potassium magnesium gallium fluoride (KMgGaF<sub>6</sub>) in Imma was studied in r2SCAN shifted to the HSE06 gap, where its direct absorption onset at α = 1 μm⁻¹ equals 8.34 eV, its calculated offset of the absorption onset above the band gap equals 0.43 eV, its direct absorption onset at α = 10 μm⁻¹ equals 9.18 eV, its 589 nm absorption coefficient due to k-conserving transitions equals 0.00 per μm and its ideal solar cell efficiency for a 0.5 μm thick absorber with direct absorption only equals 0.0 %.